First-principles data

1. K2PuF6 (space group Immm): r²SCAN μ_0M_s 0.31 T